At the PBE level, CoCu$_2$Sn (space group #123) shows a unit cell volume (4 atoms) of 55.09 Å³. At the SevenNet-0 (machine-learned potential) level, AlI3O9 (space group P63) shows a unit cell volume (26 atoms) of 384.6 Å³ and a volume per atom of 14.79 Å³. At the PET-OMat-S (machine-learned potential) level, collapsed tetragonal CaFe$_2$As$_2$ (space group #139) shows a unit cell volume (10 atoms) of 165.5 Å³. At the PBEsol level, NiNbSi$_2$ (space group #47) shows a unit cell volume (4 atoms) of 52.64 Å³.